| compound | space group | functional | imaginary dielectric function ε2 (interband only) at 0.5 eV | imaginary dielectric function ε2 (interband only) at 0.75 eV | imaginary dielectric function ε2 (interband only) at 1 eV | imaginary dielectric function ε2 (interband only) at 1.25 eV | imaginary dielectric function ε2 (interband only) at 1.5 eV | imaginary dielectric function ε2 (interband only) at 2 eV |
|---|---|---|---|---|---|---|---|---|
| tetragonal LaMg2Ag2 | I4/mmm | r²SCAN | 76 | 43 | 29 | 16 | 15 | 11 |
| orthorhombic RaInP | Pnma | r2SCAN+rVV10 | 14 | 9.0 | 5.6 | 5.2 | 4.8 | 11 |